{"formula": "K₂Cu₉CdV₆O₂₆", "sg": "Pm, #6", "xc": "r²SCAN+U", "unit-cell volume [Å³]": 539.9, "number of formula units Z": 1}
{"formula": "Y4Bi3", "sg": "I-43d", "xc": "r²SCAN+rVV10", "cell volume V (Z = 4) [Å³]": 821.0, "volume per atom [Å³]": 29.32}
{"formula": "ordered Cd₀.₅Zn₀.₅Te", "sg": "R3m, #160", "xc": "bond-order (force field)", "unit cell volume (hexagonal axes, 12 atoms) [Å³]": 368.0}
{"formula": "ordered In₀.₄Ga₀.₆As", "sg": "R3m, #160", "xc": "LDA", "volume of the conventional unit cell (hexagonal axes) [Å³]": 731.1, "number of atoms in the cell": 30, "volume per atom [Å³]": 24.37}
{"formula": "NbSb₃₁O₄₈", "sg": "P1, #1", "xc": "r²SCANh", "cell volume V (Z = 1) [Å³]": 1360}
{"formula": "Ca4ZnO5", "sg": "I4", "xc": "MACE-MPA-0+D3(BJ) (machine-learned potential)", "unit cell volume (20 atoms) [Å³]": 259.4}
{"formula": "cubic RbBH₄", "sg": "F4̄3m, #216", "xc": "vdW-DF-cx", "conventional cell volume (24 atoms) [Å³]": 331.4}
{"formula": "Rb₂K₂Au₂O", "sg": "Immm, #71", "xc": "r2SCAN", "unit cell volume (Z = 2) [Å³]": 452.3}